B2 RuGa (Pm-3m) was studied in MACE-MPA-0 (machine-learned potential), where its cell volume V (2 atoms) equals 28.04 Å³.

Cu2V2Se3S3 (Pm) was studied in rev-vdW-DF2, where its unit cell volume (10 atoms) equals 178.6 Å³.

ilmenite LiNbO3 was studied in PW91, where its volume of the conventional unit cell (hexagonal axes, Z = 6) equals 342.1 Å³ and its volume per atom equals 11.40 Å³.

ZrNb2Ga9 (C2/m, monoclinic) was studied in PET-OMat-S (machine-learned potential), where its volume of the unit cell (Z = 2) equals 398.1 Å³.